Crystal  Space group  Case  Functional  Remark  Result  observed
Co5Ni3  I-4m2  -  DFT-PBEsol  -  lattice constant a 3.479 Å; lattice constant c 13.75 Å; density 9.398 g/cm³; mean distance to the nearest neighbour 2.437 Å  -
In<sub>9</sub>Rh<sub>4</sub>La<sub>11</sub>  Cmmm  -  DFT (r2SCAN)  -  plasma frequency 2.41 eV; rms Fermi velocity 2.96 ×10⁵ m/s; resistivity times mean free path 27.5 ×10⁻¹⁶ Ω m²; lowest plasma frequency 1.62 eV; highest plasma frequency 3.35 eV; resistivity times mean free path along best axis 15.5 ×10⁻¹⁶ Ω m²  -
RuSrO<sub>3</sub>  C2/c  -  DFT (r2SCAN)  has imaginary modes; without LO-TO splitting  highest zone-center phonon frequency 679 cm-1  -
ordered Ca<sub>2</sub>Mg<sub>0.5</sub>Zn<sub>0.5</sub>  P4/mmm  -  DFT (r2SCAN)  -  bulk modulus 24 GPa  -
AgLi<sub>2</sub>As  Cmcm  -  r2SCAN+rVV10  -  volume 17.5 Å³/atom  -
K6FeBr8  I4/mmm  -  hybrid DFT (HSE06)  -  calculated band gap 3.85 eV  -
NbNiO<sub>4</sub>  I4<sub>1</sub>md  -  r2SCAN+U  -  hole mass (in the ab plane) 2.0 m_e; hole mass (along c) 2.3 m_e  -
PdLa<sub>2</sub>Mg<sub>2</sub>  I4/mmm  +1.5% biaxial strain in the (001) plane  hybrid DFT (HSE06)  doubtful  density of states within about 0.2 eV of the Fermi level 0.631 states/eV per atom  -
Pd<sub>8</sub>V<sub>2</sub>Ge  Immm  -  DFT (r2SCAN)  -  states at the Fermi level per eV per atom of its element (V 3d) 1.92; states at the Fermi level per eV per atom of its element (Pd 4d) 0.30; states at the Fermi level per eV per atom of its element (Ge 4s) 0.049; states at the Fermi level per eV per atom of its element (Ge 4p) 0.16  -
Al<sub>2</sub>VTi<sub>3</sub>C<sub>2</sub>  P-3m1  B<sub>C</sub> center (site 2 of 3), 25% B  DFT (r2SCAN)  -  density of states within about 0.4 eV of the Fermi level 0.431 states/eV per atom  -
HfRh<sub>3</sub>/InAlAs<sub>2</sub>(001) interface  -  -  DFT (r2SCAN)  -  interface energy 0.44 J/m²  -
PN<sub>2</sub>Br<sub>5</sub>  P1  -  PET-MAD-S 1.6+D3(BJ) (machine-learned potential)  -  volume 32.6 Å³/atom  -
Al<sub>4</sub>CO<sub>4</sub>  Cmc2<sub>1</sub>  +2% uniaxial strain along [010], other dimensions held  DFT-PBEsol  -  lowest optical phonon at the zone centre (negative if imaginary) 149.9 cm⁻¹; mean electronic relative permittivity 3.358; long-wavelength refractive index (mean over directions) 1.832  unstrained Al4CO4 (orthorhombic): refractive index = 1.985 (at 589 nm, least principal value)
wurtzite BeSe  -  Ga<sub>Be</sub> center  r2SCAN with HSE06 band edges  -  transition level above valence band (+1/0) 2.92 eV; transition level below conduction band (+1/0) 1.21 eV; transition level above valence band (0/-1) 2.99 eV; transition level below conduction band (0/-1) 1.13 eV  -
Nb<sub>3</sub>SI<sub>4</sub>Br<sub>3</sub>  P3m1  -  r2SCAN+rVV10  -  mean electron effective mass 2.60 m_e  -
WS<sub>2</sub>(0001) deposited on AlGaN<sub>2</sub>(100) [wurtzite (11-20)]  -  -  r2SCAN+rVV10 with HSE06 band edges  -  valence offset (film less substrate) 1.42 eV; conduction offset (film less substrate) -1.46 eV  -